Calculated properties

Ti2GeO2 (C2/m); r2SCAN meta-GGA (remark: the magnetic order is undecided); largest atom-resolved magnetic moment: 0.18 Bohr magnetons; net magnetization: 0.00 T; Fermi-level spin polarization magnitude: 0.00 %; energy of the lowest non-ferromagnetic order relative to the ferromagnetic state: -1 meV per magnetic atom